Calculations on Nb2In7C (space group P-3m1) with DFT-PBEsol yield a cell volume V (Z = 1) of 212.3 Å³. Calculations on C15 Co2Zr with DFT-HSE06 yield a unit cell volume (Z = 8) of 316.5 Å³. With DFT-PBEsol, we obtain for Mn2Cd3Te5 (space group R-3m, #166) (remark: not the ground state) a unit cell volume (hexagonal axes, 30 atoms) of 757.2 Å³. With DFT-r2SCAN, we obtain for VB (space group Pnma) a unit cell volume of 72.14 Å³ and a number of formula units Z of 4. Calculations on Al2Mo3Nb3 (space group Pmm2, #25) with DFT-r2SCAN yield a volume of the unit cell of 129.6 Å³ and a number of formula units Z of 1. Calculations on GaAsAl4N2P4 (space group Cm) with PET-OMAD-S (machine-learned potential) yield a volume of the unit cell (Z = 2) of 410.4 Å³ and a volume per atom of 17.10 Å³. Calculations on BeZn4Te5 (space group I-4) with DFT (LDA) yield a unit cell volume (Z = 2) of 510.6 Å³. Calculations on scheelite-type SrMoO4 (space group I41/a) with DFT-PBEsol yield a conventional cell volume of 345.8 Å³ and a number of formula units Z of 4. With DFT-PBEsol, we obtain for Hf2ZrPb3O9 (space group Amm2, #38) a cell volume of 425.9 Å³ and a number of atoms in the cell of 30. Calculations on Cr4GaNaS8 (space group F-43m, #216) with DFT-r2SCAN yield a unit cell volume (Z = 4) of 1057 Å³. With r2SCAN+rVV10, we obtain for K2ZnZrSe3S (space group Cm) a volume of the unit cell of 405.1 Å³ and a number of formula units Z of 2. Calculations on Al2RhRu (space group Fm-3m, #225) with DFT-PBEsol yield a cell volume V of 209.5 Å³, a number of atoms in the cell of 16 and a volume per atom of 13.10 Å³. Calculations on MgGeP2 (space group R-3m) with SevenNet-0 (machine-learned potential) yield a cell volume (hexagonal axes) of 210.3 Å³ and a number of atoms in the cell of 12. Calculations on CaCdSn3O8 (space group Cm) with DFT-PBEsol yield a unit cell volume (Z = 2) of 355.7 Å³. With mBEEF, we obtain for L12 FePt3 (space group Pm-3m) (remark: not the ground state) a cell volume V of 56.56 Å³, a number of formula units Z of 1 and a volume per atom of 14.14 Å³. With SCAN, we obtain for delafossite copper indium oxide a volume of the unit cell (hexagonal axes) of 163.1 Å³ and a number of atoms in the cell of 12.